DFT results

Q: What does r²SCAN+rVV10 give for Rb2SnBr2Cl4 (I4/mmm)?
A: The energy above hull is 5 meV/atom, the cohesive energy is 3.17 eV/atom, the density is 3.68 g/cm³ and the formation energy with spin-orbit coupling is -1.681 eV/atom.

Task: estimate the r²SCAN result for A-site-ordered perovskite CaCu3Ti4O12.
Answer: energy above hull 11 meV/atom, cohesive energy 5.91 eV/atom and density 5.06 g/cm³

Task: estimate the r²SCAN result for LiAcOBr2 (P4/nmm).
Answer: energy above hull 33 meV/atom, cohesive energy 4.77 eV/atom, density 5.78 g/cm³ and formation energy with spin-orbit coupling -2.644 eV/atom

Task: estimate the r²SCAN+rVV10 result for C7H2Cl3N (P21/c).
Answer: energy above hull 345 meV/atom, cohesive energy 5.08 eV/atom and density 1.77 g/cm³

Task: estimate the r²SCAN result for ThZrGe2O8 (I-4m2).
Answer: energy above hull 58 meV/atom, cohesive energy 6.36 eV/atom, density 6.31 g/cm³ and formation energy with spin-orbit coupling -2.851 eV/atom

Q: What does r²SCAN+U give for TlFeP3O9 (P1)?
A: The energy above hull is 0.0 meV/atom, the density is 3.69 g/cm³ and the formation energy with spin-orbit coupling is -2.204 eV/atom.

Task: estimate the r²SCAN+rVV10 result for C2H6TeI2 (C2/c).
Answer: energy above hull 57 meV/atom, cohesive energy 3.32 eV/atom, density 3.42 g/cm³ and formation energy with spin-orbit coupling -0.144 eV/atom

Q: What does r²SCAN+U give for TlSrPuBr6 (P-31c)?
A: The energy above hull is 29 meV/atom and the density is 4.70 g/cm³.

Task: estimate the r²SCAN+U result for Sr6InCr(BO3)6 (R-3).
Answer: energy above hull 0.0 meV/atom and density 4.52 g/cm³

Q: What does r²SCAN+U give for La3Cr4AmO12 (Pm)?
A: The energy above hull is 4 meV/atom, the density is 7.51 g/cm³ and the formation energy with spin-orbit coupling is -3.127 eV/atom.

Task: estimate the r²SCAN result for Zr2Pd2InSb (I-42d).
Answer: energy above hull 0.0 meV/atom, cohesive energy 4.92 eV/atom, density 8.16 g/cm³ and formation energy with spin-orbit coupling -0.829 eV/atom

Task: estimate the r²SCAN+rVV10 result for C16H20Gd2O20S2 (P-1).
Answer: energy above hull 116 meV/atom, cohesive energy 5.05 eV/atom and density 2.56 g/cm³